With r2SCAN+rVV10, we obtain for hexagonal Y3Ni2Rh2I (P-6m2, no. 187) a cell volume V of 174.6 Å³ and a number of formula units Z of 1.